First-principles data

Ba4Cu3ScO9 (Pm-3n) was studied in DFT (r2SCAN), where its elastic constant C11 equals 214 GPa, its elastic constant C12 equals 78.1 GPa and its elastic constant C44 equals 59.6 GPa.

Within DFT (r2SCAN), Tm3Ir3Ga8 (Immm) is found to have an unscreened Drude plasma frequency ħω_p of 3.06 eV, a minimum unscreened plasma energy over polarizations of 2.28 eV, an energy of the lowest plasmon mode of 15.03 eV, a fraction of incident sunlight absorbed by an opaque specimen of 46 %, a visible transmittance T_vis at a film thickness of 10 nm of 23 % and a bandwidth of hyperbolic dispersion of 0.00 eV.

Within hybrid DFT (HSE06), In4PAsSb2 (Pmm2) is found to have an average volume per atom of 30.9 Å3/atom.

CsRbSeF6 (P3m1) was studied in DFT (PBEsol), where its formation energy equals -2.30 eV per atom.

Within DFT (r2SCAN), CuPt2S4 (P2/m) (for T = 600 K) is found to have an upper cut-off frequency enclosing 50% of the integrated spectral thermal conductivity κ(ω) for 100 nm grains of 55 1/cm and an upper cut-off frequency enclosing 90% of the integrated spectral thermal conductivity κ(ω) for 100 nm grains of 119 1/cm.

Within DFT (r2SCAN), La8ZnIn2 (C2/m) is found to have a Bader partial charge averaged over La sites of 0.65 e, a Bader partial charge averaged over Zn sites of -1.68 e and a Bader partial charge averaged over In sites of -1.77 e.

Zr6In5Al (Immm) was studied in DFT (r2SCAN), where its bulk elastic modulus equals 102 GPa.

CsGd2CuSeS3 (Cmcm) was studied in r2SCAN+rVV10, where its absolute value of eQV_zz/h at the gadolinium nucleus equals 111 MHz, its highest zero-field quadrupole resonance frequency of the Gd nuclei equals 58.8 MHz, its principal EFG component Vzz at the Cu site equals -2.69 ×10²¹ V/m², its η of the EFG at Cu equals 0.31, its absolute value of eQV_zz/h at the copper nucleus equals 14.3 MHz and its highest zero-field quadrupole resonance frequency of the Cu nuclei equals 7.28 MHz.